DFT results

formula, symmetry, system, method, result
AuNi5Sn2, I4/mmm, -, DFT (LDA), V/N 13 Å^3/atom
tetragonal Mo1 Nb1 O6 Sn1, P42nm, T = 600 K, r2SCAN+U, lattice thermal conductivity along the a axis 8.8 W/mK; lattice thermal conductivity κl in the b direction 8.8 W/mK; lattice thermal conductivity along the c axis 9.6 W/mK
CrPt12Al3, P4/mmm, -, DFT (r2SCAN), calculated band gap with SOC 0.00 eV
triclinic O3 Ti1 Zn1, P-1, -, DFT (r2SCAN), zz component of the Zn electric-field-gradient tensor in its principal axis system -4.63 ×10²¹ V/m²; EFG asymmetry parameter η at the Zn site 0.86; unsigned quadrupole coupling constant (QCC) of Zn 13.7 MHz; highest NQR transition frequency for Zn 3.70 MHz; zz component of the Ti electric-field-gradient tensor in its principal axis system 3.05 ×10²¹ V/m²; EFG asymmetry parameter η at the Ti site 0.74